Computed values

Q: What does HSE give for Si₈Sb₆As₈Te₉ (P312, #149)?
A: The theoretical minimum direct band gap is 0.87 eV.

Q: What does vdW-DF2 give for Ca2SF2 (P-3m1) (+1.5% shear strain between [0001] and [1-100]) (remark: without LO-TO splitting)?
A: The maximum zone-center phonon frequency (no LO-TO splitting) is 319 cm⁻¹.

Task: estimate the r2SCAN+rVV10 result for the cesium rubidium beryllium bromide CsRbBe₂Br₆ (C2/c, #15).
Answer: heat of formation -1.5 eV per atom

Q: What does r²SCAN give for YPdGeSi (Cmcm) (+1% biaxial strain in the (010) plane)?
A: The lattice parameter a is 4.137 Å, the b-axis length is 17.12 Å, the unit-cell parameter c is 4.248 Å, the density ρ is 6.536 g/cc, the mean nearest-neighbor separation is 2.613 Å and the smallest first-neighbour distance of silicon is 2.412 Å.

Task: estimate the r2SCAN+rVV10 result for PbSiC₂ (Pmm2, #25) (remark: doubtful).
Answer: Fermi velocity averaged over the Fermi surface 7.145 10⁵ m/s

Task: estimate the r²SCAN result for La5AuSn3 (P63/mcm).
Answer: ⟨q_Bader⟩(La) 1.31 e, ⟨q_Bader⟩(Au) -1.09 e and ⟨q_Bader⟩(Sn) -1.82 e

Task: estimate the r²SCAN result for KBe₄SbO₇ (P6₃mc, #186).
Answer: E_hull 0.0 meV atom⁻¹, cohesion energy 5.50 eV per atom, density ρ 4.42 g/cc and ΔHf (incl. SOC) -2.539 eV per atom

Task: estimate the r²SCAN result for Ag₂AuZnGa intermetallic (P2₁/m, #11).
Answer: color coordinate L* 87, a* value 0.00, CIELAB b* -1 and C*ab 1